Simulation summary

Calculations on Ga2GeTe4 [C2/m] with DFT (PBEsol) yield a unit cell volume of 385.6 Å³, a number of formula units Z of 2 and a volume per atom of 27.55 Å³. Calculations on γ-P3N5 [Imm2] with hybrid DFT (HSE06) yield a cell volume V of 149.8 Å³ and a number of formula units Z of 2. With DFT (PBEsol), we obtain for Sc3InN4 [Pm-3m] a cell volume (8 atoms) of 92.11 Å³. Calculations on CsCuMo2O8 [P-3m1] with DFT (r2SCAN) yield a volume of the conventional unit cell (12 atoms) of 222.0 Å³. Calculations on Ta2Hf2GeSi [P4mm] with r2SCAN+SOC yield a cell volume of 105.6 Å³, a number of atoms in the cell of 6 and a volume per atom of 17.61 Å³. Calculations on SrCa2Te3 [Immm] with hybrid DFT (HSE06) yield a unit cell volume (Z = 2) of 409.8 Å³. With DFT (PBEsol), we obtain for AlB3PAs3 [Pm] a cell volume V (Z = 1) of 121.2 Å³. With DFT (LDA), we obtain for CrCS [Pmn21] a volume of the unit cell (Z = 2) of 62.98 Å³. Calculations on Ag3Cd3Ga11Te20 [P1] with r2SCAN+rVV10 yield a unit cell volume (37 atoms) of 1155 Å³. With SevenNet-0 (machine-learned potential), we obtain for palmierite-type Ba3Nb2O8 a unit-cell volume (hexagonal axes, Z = 3) of 711.4 Å³. Calculations on PdSn [Pnma] with DFT (PBEsol) yield a unit cell volume (8 atoms) of 151.6 Å³ and a volume per atom of 18.95 Å³. With DFT (r2SCAN), we obtain for Sc3HfZr4 [Pmm2] a unit cell volume of 187.4 Å³ and a number of formula units Z of 1. Calculations on Fe2As [Pmmn] with r2SCAN+rVV10 yield a unit cell volume (Z = 2) of 81.36 Å³. With DFT (r2SCAN), we obtain for PbFeIO6 [P312] a unit-cell volume (9 atoms) of 126.9 Å³ and a volume per atom of 14.10 Å³. Calculations on Tl2ZrCl4IBr [Cm] with DFT (r2SCAN) yield a conventional cell volume (Z = 2) of 578.8 Å³ and a volume per atom of 32.16 Å³. With r2SCAN+D3(BJ)-ATM, we obtain for K3ScNb2O8 [P-3m1] a volume of the conventional unit cell (Z = 1) of 225.3 Å³ and a volume per atom of 16.09 Å³. Calculations on Pt2Ge [Fm-3m] with DFT (PBE) yield a cell volume of 203.9 Å³ and a number of atoms in the cell of 12. With DFT (r2SCAN), we obtain for ordered Hf0.5Ti0.5O2 [Pmmm] a volume of the conventional unit cell of 137.7 Å³ and a number of atoms in the cell of 12. Calculations on δ-yttrium dihydride [Fm-3m] with hybrid DFT (HSE06) yield a volume of the unit cell of 139.8 Å³, a number of atoms in the cell of 12 and a volume per atom of 11.65 Å³. Calculations on NaBaMn4As4 [Cmmm] with DFT (r2SCAN) yield a conventional cell volume of 446.4 Å³ and a number of atoms in the cell of 20. With DFT (r2SCAN), we obtain for Zr2Au [I4/mmm] a volume of the conventional unit cell of 126.8 Å³ and a number of formula units Z of 2. With DFT (r2SCAN), we obtain for BaCoCu2O4 [P4/mmm] a volume of the unit cell (8 atoms) of 118.0 Å³ and a volume per atom of 14.75 Å³. Calculations on Mg5PdIn4 [P4/mmm] with DFT (r2SCAN) yield a unit-cell volume (Z = 1) of 212.2 Å³. Calculations on ordered Ni2Ge0.5Si0.5 [P4mm] with DFT (PBEsol) yield a conventional cell volume (6 atoms) of 69.41 Å³.